Calculated properties

Formula	Symmetry	Case	Method	Result
Hg$_2$Mg$_3$Se$_5$	I$\bar{4}$m2	biaxial ε$_∥$ = -0.75%, (001) plane	DD-r2SCANH	calculated E$_g$^dir 1.586 eV
film of BiOI(001) on SrBi$_2$Ta$_2$O$_9$(100)	-	-	r2SCAN+rVV10	work of separation (WoS) 0.259 J/m2; smallest cross-interface atomic separation 3.34 Å; potential step due to the interface dipole -0.457 eV